DFT results

monoclinic Cu2ZnSiTe3S (space group Cm), temperature: 300, mass of: Te, mass: 79.0 by Boltzmann equation in r²SCAN, with Te's mass set to 79 → share of the lattice thermal conductivity that is tunnelling between modes at 300 K by the Boltzmann equation in r2SCAN, with one element's mass changed 1.47 %, share of the heat-carrying phonons' scattering that is by four-phonon collisions at 300 K by the Boltzmann equation in r2SCAN, with one element's mass changed 9.6 %, free path beyond which half of the heat is carried at 300 K by the Boltzmann equation in r2SCAN, with one element's mass changed 225.2 nm, lattice thermal conductivity along a at 300 K by the Boltzmann equation in r2SCAN, with one element's mass changed 5.55 W/(m K), lattice thermal conductivity along b at 300 K by the Boltzmann equation in r2SCAN, with one element's mass changed 5.97 W/(m K), lattice thermal conductivity along c at 300 K by the Boltzmann equation in r2SCAN, with one element's mass changed 5.74 W/(m K)
Li2AuTaTe4 (space group P-42m), temperature: 300, mass of: Au, mass: 63.5 by Boltzmann equation in r²SCAN, with Au's mass set to 63.5 → share of the lattice thermal conductivity that is tunnelling between modes at 300 K by the Boltzmann equation in r2SCAN, with one element's mass changed 2.22 %, share of the heat-carrying phonons' scattering that is by four-phonon collisions at 300 K by the Boltzmann equation in r2SCAN, with one element's mass changed 38.4 %, free path beyond which half of the heat is carried at 300 K by the Boltzmann equation in r2SCAN, with one element's mass changed 91.8 nm, lattice thermal conductivity along a at 300 K by the Boltzmann equation in r2SCAN, with one element's mass changed 1.58 W/(m K), lattice thermal conductivity along b at 300 K by the Boltzmann equation in r2SCAN, with one element's mass changed 1.58 W/(m K), lattice thermal conductivity along c at 300 K by the Boltzmann equation in r2SCAN, with one element's mass changed 3.83 W/(m K)
Al2SbAs (space group I-42d), temperature: 300, mass of: Al, mass: 69.7 by Boltzmann equation in r²SCAN+rVV10, with Al's mass set to 69.7 → share of the lattice thermal conductivity that is tunnelling between modes at 300 K by the Boltzmann equation in r2SCAN, with one element's mass changed 0.87 %, share of the heat-carrying phonons' scattering that is by four-phonon collisions at 300 K by the Boltzmann equation in r2SCAN, with one element's mass changed 8.9 %, free path beyond which half of the heat is carried at 300 K by the Boltzmann equation in r2SCAN, with one element's mass changed 263.4 nm, lattice thermal conductivity along a at 300 K by the Boltzmann equation in r2SCAN, with one element's mass changed 26.06 W/(m K), lattice thermal conductivity along b at 300 K by the Boltzmann equation in r2SCAN, with one element's mass changed 26.06 W/(m K), lattice thermal conductivity along c at 300 K by the Boltzmann equation in r2SCAN, with one element's mass changed 23.85 W/(m K)
tetragonal Mg2HgCdS4 (space group I-42m), temperature: 300, mass of: Cd, mass: 200.6 by Boltzmann equation in r²SCAN+rVV10, with Cd's mass set to 200.6 → share of the lattice thermal conductivity that is tunnelling between modes at 300 K by the Boltzmann equation in r2SCAN, with one element's mass changed 3.70 %, share of the heat-carrying phonons' scattering that is by four-phonon collisions at 300 K by the Boltzmann equation in r2SCAN, with one element's mass changed 26.0 %, free path beyond which half of the heat is carried at 300 K by the Boltzmann equation in r2SCAN, with one element's mass changed 15.6 nm, lattice thermal conductivity along a at 300 K by the Boltzmann equation in r2SCAN, with one element's mass changed 4.59 W/(m K), lattice thermal conductivity along b at 300 K by the Boltzmann equation in r2SCAN, with one element's mass changed 4.59 W/(m K), lattice thermal conductivity along c at 300 K by the Boltzmann equation in r2SCAN, with one element's mass changed 2.07 W/(m K)
MgPo (space group F-43m), temperature: 300, mass of: Mg, mass: 184.0 by Boltzmann equation in r²SCAN+rVV10, with Mg's mass set to 184 → share of the lattice thermal conductivity that is tunnelling between modes at 300 K by the Boltzmann equation in r2SCAN, with one element's mass changed 1.39 %, share of the heat-carrying phonons' scattering that is by four-phonon collisions at 300 K by the Boltzmann equation in r2SCAN, with one element's mass changed 26.9 %, free path beyond which half of the heat is carried at 300 K by the Boltzmann equation in r2SCAN, with one element's mass changed 136.5 nm, lattice thermal conductivity along a at 300 K by the Boltzmann equation in r2SCAN, with one element's mass changed 4.77 W/(m K), lattice thermal conductivity along b at 300 K by the Boltzmann equation in r2SCAN, with one element's mass changed 4.77 W/(m K), lattice thermal conductivity along c at 300 K by the Boltzmann equation in r2SCAN, with one element's mass changed 4.77 W/(m K)